Task: estimate the SCAN+rVV10 result for K2CN2 (C2/m).
Answer: unit cell volume (10 atoms) 174.9 Å³